Computed values

| compound | symmetry | method | result |
|---|---|---|---|
| Mg₂Li₃F₇ | Cmc2₁, orthorhombic | DFT (r2SCAN) | electron effective mass along [001] 0.64 mₑ; electron effective mass along b 0.66 mₑ; effective mass of electrons along the crystallographic a axis 0.67 mₑ |
| TlPH₂Se₂ | C2/m, monoclinic | r2SCAN+rVV10 | electron effective mass along b 0.36 mₑ; effective mass of electrons at an angle of 17° to the normal of the (100) plane 0.39 mₑ; electron effective mass at 17° from the c axis 0.59 mₑ |
| CrCsGeTe₃ | P2₁/m, monoclinic | r2SCAN+rVV10 | electron effective mass along b 0.62 mₑ; effective electron mass at 18° to the ab-plane normal 0.74 mₑ; electron effective mass in a direction tilted 18 degrees from the a axis 2.7 mₑ |
| Ba2Ag2SbP | P-6m2 | r2SCAN+rVV10 | electron mass m* in the basal (ab) plane 0.25 mₑ; electron effective mass along [001] 1.2 mₑ |
| LiY2TaO6 | R3 | DFT (r2SCAN) | electron mass m* in the basal (ab) plane 9.8 mₑ; electron effective mass along [001] 2.9 mₑ |
| CsSnSeS2 | P-1 | r2SCAN+rVV10 | me* at 15° from b 0.35 mₑ; electron effective mass in a direction tilted 13 degrees from the a axis 1.4 mₑ; effective electron mass at 7° to the ab-plane normal 2.0 mₑ |
| VCr₃AlS₈ | R3m, rhombohedral | DFT (r2SCAN) | electron mass m* in the basal (ab) plane 6.2 mₑ; electron effective mass along [001] 1.4 mₑ |
| C17H14O6 | P-1 | r2SCAN+rVV10 | electron effective mass along b 6.3 mₑ; electron effective mass perpendicular to the bc plane 26 mₑ |
| Al(OH)₂I·2H₂O | C2/c, monoclinic | r2SCAN+rVV10 | electron effective mass in a direction tilted 16 degrees from the a axis 0.37 mₑ; effective electron mass at 16° to the ab-plane normal 0.40 mₑ; electron effective mass along b 0.42 mₑ |
| CaKI₂Br | P2₁/m, monoclinic | r2SCAN+rVV10 | electron effective mass along b 0.39 mₑ; electron effective mass at 2° from the c axis 0.84 mₑ; effective mass of electrons at an angle of 2° to the normal of the (100) plane 6.7 mₑ |
| InBiNa₂Se₄ | P2/m, monoclinic | r2SCAN+rVV10 | electron effective mass along b 0.21 mₑ; effective mass of electrons along the crystallographic a axis 0.24 mₑ; me* (⊥ ab) 0.28 mₑ |
| NaY(SeO3)2 | Pna21 | DFT (r2SCAN) | effective mass of electrons along the crystallographic a axis 2.8 mₑ; electron effective mass along b 3.1 mₑ; electron effective mass along [001] 3.3 mₑ |